Calculated properties

Calculations on Sc9Mg3O2 in P-3m1, no. 164 with DFT-r2SCAN yield a unit cell volume of 277.6 Å³, a number of formula units Z of 1 and a volume per atom of 19.83 Å³. Calculations on CaFe11O16 in P1, no. 1 with r2SCAN+U yield a unit cell volume (28 atoms) of 311.9 Å³. With PET-OMAD-S (machine-learned potential), we obtain for LiZn3 in Fm-3m a unit cell volume of 214.7 Å³ and a number of formula units Z of 4. Calculations on In2GaAlSb4 in P3m1 with DFT-PBE yield a unit cell volume (8 atoms) of 265.7 Å³ and a volume per atom of 33.22 Å³. Calculations on CsBaSb in P4/nmm with DFT-r2SCAN yield a unit cell volume (Z = 2) of 320.0 Å³ and a volume per atom of 53.34 Å³. Calculations on L12 ScRh3 with DFT-PBEsol yield a unit cell volume (4 atoms) of 58.06 Å³. Calculations on FrSbO(OH)4 in P-1 with DFT-r2SCAN yield a unit cell volume (Z = 2) of 286.0 Å³ and a volume per atom of 13.00 Å³. Calculations on CoGe in P-3m1, no. 164 with MACE-MPA-0 (machine-learned potential) yield a unit cell volume of 87.22 Å³, a number of atoms in the cell of 6 and a volume per atom of 14.54 Å³. Calculations on Ca4TiAs4 in P212121 with DFT-r2SCAN yield a unit cell volume of 904.3 Å³ and a number of atoms in the cell of 36. Calculations on Ti20Ge9Sb3 in Pm, no. 6 with DFT-r2SCAN yield a unit cell volume (32 atoms) of 535.4 Å³. Calculations on ZrGa4 in Cmmm with DFT-PBE yield a unit cell volume (20 atoms) of 355.6 Å³. Calculations on Cs2TiBr5I in I4mm, no. 107 with DFT-HSE06 yield a unit cell volume (18 atoms) of 692.8 Å³ and a volume per atom of 38.49 Å³. With r2SCAN+rVV10, we obtain for KLi2AgI4 in I-42m, no. 121 a unit cell volume of 542.6 Å³, a number of atoms in the cell of 16 and a volume per atom of 33.91 Å³. Calculations on AlGa3Te6 in P1, no. 1 with PET-OMAD-S (machine-learned potential) yield a unit cell volume of 306.7 Å³, a number of formula units Z of 1 and a volume per atom of 30.67 Å³. Calculations on SrInAlS4 in P4/nbm, no. 125 with HISS yield a unit cell volume (Z = 2) of 353.4 Å³ and a volume per atom of 25.24 Å³. Calculations on Ga2CrTeO8 in Cmmm, no. 65 with DFT-PBEsol yield a unit cell volume (Z = 2) of 246.4 Å³.